yttrium iron cobalt germanide Y2Fe3CoGe4 (C222)
functional: r²SCAN
cell volume: 330.6 Å³
number of formula units Z: 2

La2PdPtAl2N2 (P21/m)
functional: PBEsol
unit cell volume: 273.7 Å³
number of formula units Z: 2
volume per atom: 17.11 Å³

BaIn2Sb (P4mm)
functional: PET-OMat-S (machine-learned potential)
cell volume V: 138.9 Å³
number of atoms in the cell: 4

In5SnSb3Te (P1)
functional: r2SCAN+rVV10
volume of the unit cell: 351.5 Å³
number of formula units Z: 1

lanthanum nickel manganese silicide La2Ni3MnSi4 (P-4m2)
functional: PBEsol
unit cell volume (10 atoms): 159.0 Å³

C4H4BrCsN2O3 (P21/c)
functional: r2SCAN+rVV10
unit cell volume: 820.2 Å³
number of atoms in the cell: 60

TiGeO4 (P21/c)
functional: MACE-MPA-0+D3(BJ) (machine-learned potential)
cell volume V (12 atoms): 119.9 Å³

lead tin zinc sulfide PbSn2ZnS4 (Cm)
functional: HSE06
cell volume V (Z = 2): 412.3 Å³

Ag2PdO2 (Immm)
functional: PBE
unit cell volume (10 atoms): 142.2 Å³

barium cadmium calcium selenide Ba2CdCaSe4 (P2/m)
functional: PBEsol
unit cell volume: 232.3 Å³
number of atoms in the cell: 8
volume per atom: 29.04 Å³

intermetallic Ni4RhIn (P3m1)
functional: r²SCAN
cell volume: 77.22 Å³
number of formula units Z: 1

bismuth gallium oxide BiGaO3 (R-3)
functional: SevenNet-0+D3(BJ) (machine-learned potential)
remark: doubtful: it relaxed to a cell whose proportions differ from the given one's by over 8%
unit-cell volume (hexagonal axes, 30 atoms): 402.2 Å³

MgGa2Se4 (P-42m)
functional: HSE06
unit cell volume (7 atoms): 179.0 Å³
volume per atom: 25.57 Å³

intermetallic Pd7Fe (Fm-3m)
functional: r2SCAN+rVV10
unit-cell volume (Z = 4): 463.9 Å³

Pb2ZrGeO6 (Amm2)
functional: MACE-MPA-0 (machine-learned potential)
volume of the unit cell: 291.2 Å³
number of atoms in the cell: 20
volume per atom: 14.56 Å³

EuGeTaO6 (P312)
functional: r²SCAN
volume of the unit cell: 113.0 Å³
number of atoms in the cell: 9

In2GaAlP4 (R3m)
functional: GFN1-xTB (tight binding)
volume of the conventional unit cell (hexagonal axes): 575.6 Å³
number of formula units Z: 3

lanthanum nitride La2N3 (P-3m1)
functional: PBEsol
cell volume (5 atoms): 82.93 Å³

Nb5MoCu4 (P4/mmm)
functional: PBEsol
unit-cell volume (10 atoms): 149.4 Å³

Tl2CdSnSe4 (I-42m)
functional: HSE06
volume of the conventional unit cell: 467.7 Å³
number of formula units Z: 2
volume per atom: 29.23 Å³

intermetallic Ba2Mg2Ga (C2/c)
functional: r²SCAN
cell volume V: 687.0 Å³
number of atoms in the cell: 20

lutetium aluminum oxide LuAlO3 (R-3c)
functional: PBEsol
conventional cell volume (hexagonal axes, Z = 6): 295.6 Å³

Cu2GeAs2 (I-42d)
functional: PET-OMAD-S (machine-learned potential)
unit cell volume (Z = 4): 367.1 Å³

MgTa2N3 (P63/mcm)
functional: r²SCAN
unit-cell volume: 245.3 Å³
number of formula units Z: 4
volume per atom: 10.22 Å³

PbSnO3 (Amm2)
functional: SevenNet-0 (machine-learned potential)
conventional cell volume (10 atoms): 143.4 Å³
volume per atom: 14.34 Å³

intermetallic Y6NiTl2 (Immm)
functional: r²SCAN
volume of the conventional unit cell (36 atoms): 1009 Å³
volume per atom: 28.03 Å³

NbCr3Al2C2 (P3m1)
functional: MS-PBEl
volume of the conventional unit cell (Z = 1): 95.18 Å³
volume per atom: 11.90 Å³

CsCl-type ZnO
functional: PBEsol
volume of the unit cell (2 atoms): 18.50 Å³

intermetallic Ta4Co3Ni (Amm2)
functional: PET-OMat-S (machine-learned potential)
unit cell volume: 229.9 Å³
number of formula units Z: 2

zinc indium scandium oxide Zn2InScO5 (P63/mmc)
functional: PBEsol
volume of the unit cell (18 atoms): 225.1 Å³

titanium nickel silicide TiNiSi4 (P2/c)
functional: MACE-MPA-0 (machine-learned potential)
unit cell volume: 159.6 Å³
number of atoms in the cell: 12

IrSiTe (Pbca)
functional: r2SCAN+rVV10
conventional cell volume: 456.0 Å³
number of formula units Z: 8